Within r2SCAN, the 189Os Mössbauer spectrum of OsCa3Na3O8 (No. 166) is found to have a δ(Os) relative to the ¹⁸⁹Ir source of -1.69 mm/s.